PBE force theorem, Monte Carlo run on CsMnCl4 (P4/mbm), transition: Néel finished: Néel temperature by the force theorem = 117 K
HSE06 with spin-orbit coupling run on Cu2ZnSiTe4 (I-42m) finished: share of the conduction edge's spins on one axis in HSE06 = 53 %, overall share of the conduction edge's spins on one axis in HSE06 = 50 %, valley splitting of the valence edge in HSE06 = 0.000 meV, excess of the least direct gap over the band gap with spin-orbit coupling in HSE06 = 0.13 eV
r²SCAN run on MnFe2IrO8 (C2/m) finished: density = 6.74 g/cm³, energy above competing phases = 16 meV/atom, cohesive energy = 4.96 eV/atom, states at Fermi level = 0.34 per eV per atom
r2SCAN+U run on SrCoF6 (R-3) finished: density = 3.94 g/cm³, energy above competing phases = 38 meV/atom
LDA run on B3PAsSb (11-20) (P3m1), 3.4 Å film finished: surface energy = 1.17 J/m²
HSE06@PBE run on ZnSiN2 (P3m1), +1% biaxial strain in the (0001) plane finished: calculated smallest direct gap = 2.156 eV
r2SCAN+U run on MgFeO2 (I41/amd) finished: volume = 9.9 Å³ per atom
GFN1-xTB (tight binding) run on 8H-SiC, started as P63mc (form 1) finished: energy relative to the zinc blende structure = 10.71 meV/atom
r2SCAN+rVV10, averaged at 300 K run on Cs2Au2P2S6 (C2/m) finished: mean hole mass = 1.62 mₑ
GGA-PBE run on Na2Nb3B12 (R-3m) finished: density = 4.46 g/cm³, cohesive energy = 6.10 eV/atom, states at Fermi level = 0.19 per eV per atom
r²SCAN run on ZnSnF6 (R-3) finished: highest vibration at Γ, without the longitudinal shift = 617 cm⁻¹, strongest Raman line between 120 and 400 cm⁻¹ = 212 cm⁻¹, scattering efficiency of the strongest Raman line between 120 and 400 cm⁻¹ = 26.5 10⁻⁹ per cm and steradian, scattering efficiency of all the Raman lines between 120 and 400 cm⁻¹, longitudinal ones aside = 44.1 10⁻⁹ per cm and steradian, share of the strongest Raman line between 120 and 400 cm⁻¹ in the spectrum's area = 23 %
PBEsol+DMFT at 600 K with a fixed double counting run on CoSeS (Pmn21), double counting: fixed, kelvin: 600 finished: magnetic ions' share of the states at the poorer edge of the gap by DMFT, taken as 0 if there is no gap or a wide band sets it = 0.0 %
HSE06 run on RbAu2Sb (P6222) finished: energy of formation = -0.37 eV per atom
LDA run on InAlO3 (R32) (remark: doubtful) finished: hole mass (harmonic mean over directions) = 1.641 m_e
GGA-PBEsol run on double hexagonal close-packed La finished: density = 6.805 g/cm³, mean distance to the nearest neighbour = 3.616 Å, lattice constant a = 3.649 Å, lattice constant c = 11.76 Å, mean distance from the La site to its 12 nearest neighbours = 3.633 Å [measured: density = 6.174 g/cm³ (hcp), a = 3.77 Å (hex, 298 K)]
r2SCAN+rVV10 run on RbGeBr3 (Pc) finished: net moment = 0.00 μB per atom
VASP (PBEsol) run on WS2 containing 10^15.8 Ti atoms/cm³, grown at 1100 °C and anion richness 0.7 (0 = anion-poor, 1 = anion-rich) finished: supersaturation = -1.27 eV
r2SCAN+rVV10 run on Cs2NaGdCl6 (Fm-3m) finished: centre of the filled Cs p states = -5.83 eV
r2SCAN+U run on NiMnO(PO4) (C2/c) finished: density = 4.31 g/cm³
r2SCAN+rVV10 run on SnO (Pca21) finished: energy of formation = -1.41 eV per atom [measured: SnO (tetragonal, P4/nmm): formation enthalpy = -286 kJ/mol]
r2SCAN+U run on LiCrO2 (P3m1) finished: density = 4.00 g/cm³, energy above competing phases = 44 meV/atom
r²SCAN run on Sr3Fe2O7 (I4/mmm) finished: density = 5.48 g/cm³, energy above competing phases = -3 meV/atom, cohesive energy = 5.31 eV/atom, states at Fermi level = 0.12 per eV per atom
MACE-MPA-0 (machine-learned potential) run on ZrMoN2 (P-6m2) (remark: doubtful: it relaxed to a cell whose proportions differ from the given one's by over 8%) finished: lowest optical phonon at the zone centre (negative if imaginary) = -87.70 cm⁻¹
GGA-PBEsol run on Ta2RuCu (I4/mmm) finished: resistivity at 300 K = 27.5 μΩ cm